DFT results

wurtz-kesterite Ag$_2$ZnSiS$_4$, Ag vacancy hopping, ion charge: 1, path: the easiest that leads in all three directions | r2SCAN on a learned potential's paths | 3D migration barrier 0.52 eV